Computed values

Bi2SnHf6 (P-62m) by AM05 -> volume of the conventional unit cell (Z = 1) 200.1 Å³
In2B3N5 (I-4m2) by PET-OMat-S+D3(BJ) (machine-learned potential) -> volume of the conventional unit cell (Z = 2) 180.9 Å³
CaSrCs2Cl6 (Fm-3m) by PBEsol -> volume of the conventional unit cell 1319 Å³, number of formula units Z 4
In2FeMnCu2O8 (P21/m) by r2SCAN+U -> volume of the conventional unit cell (Z = 2) 326.5 Å³